Computed values

compound	space group	theory	g(EF) [per eV per atom]
Sr2Ca6Ir	Fm-3m	DFT (r2SCAN)	0.82